{"compound": "ordered Hf0.5Zr0.5O2", "space_group": "#7", "system": "La–W complex (La(Hf)–W(Hf)), an ordered alloy", "method": "HSE06", "binding energy (positive if they attract) (Fermi level at mid-gap) [eV]": 0.51, "binding energy (positive if they attract) (between neutral defects) [eV]": 3.03}
{"compound": "rock-salt MgO", "system": "F–vacancy complex (F(O)–V(Mg))", "method": "HSE06", "binding energy (positive if they attract) (Fermi level at the valence band's top) [eV]": 0.33, "binding energy (positive if they attract) (Fermi level at mid-gap) [eV]": 1.45, "binding energy (positive if they attract) (Fermi level at the conduction band's bottom) [eV]": 1.45, "binding energy (positive if they attract) (between neutral defects) [eV]": 6.93}
{"compound": "InGaZnO4", "space_group": "#10", "system": "vacancy–H complex (V(O)–H(i)), an ordered alloy", "method": "HSE06", "remark": "v_O–H_i(+3) may not be converged", "binding energy (positive if they attract) (Fermi level at the valence band's top) [eV]": -0.32, "binding energy (positive if they attract) (Fermi level at mid-gap) [eV]": -0.32}
{"compound": "zinc-blende InP", "space_group": "#216", "system": "O–Zn complex (O(P)–Zn(In))", "method": "r²SCAN", "binding energy (positive if they attract) (O_P(+1) + Zn_In(-1) → O_P–Zn_In(0)) [eV]": 0.62}
{"compound": "4H-SiC", "space_group": "#186", "system": "Be–O complex (Be(Si)–O(i))", "method": "HSE06", "remark": "Be_Si–O_i can rearrange into a lower defect", "binding energy (positive if they attract) (Fermi level at the valence band's top) [eV]": 2.23, "binding energy (positive if they attract) (Fermi level at mid-gap) [eV]": 1.13, "binding energy (positive if they attract) (Fermi level at the conduction band's bottom) [eV]": -0.43, "binding energy (positive if they attract) (between neutral defects) [eV]": 2.60}
{"compound": "alpha-quartz SiO2", "space_group": "#154", "system": "Sn–Na complex (Sn(Si)–Na(i))", "method": "HSE06", "binding energy (positive if they attract) (between neutral defects) [eV]": 2.66}
{"compound": "rutile SnO2", "space_group": "#136", "system": "Ga–Ga complex (Ga(Sn)–Ga(Sn))", "method": "PBE0", "remark": "the host may rearrange around Ga_Sn–Ga_Sn(+1)", "binding energy (positive if they attract) (Ga_Sn(0) + Ga_Sn(+1) → Ga_Sn–Ga_Sn(+1)) [eV]": 0.28}
{"compound": "baddeleyite-type HfO2", "system": "Ti–vacancy complex (Ti(Hf)–V(Hf))", "method": "HSE06", "remark": "the host may rearrange around Ti_Hf–v_Hf(0); Ti_Hf–v_Hf can rearrange into a lower defect; the host may rearrange around v_Hf(0)", "binding energy (positive if they attract) (between neutral defects) [eV]": 0.43}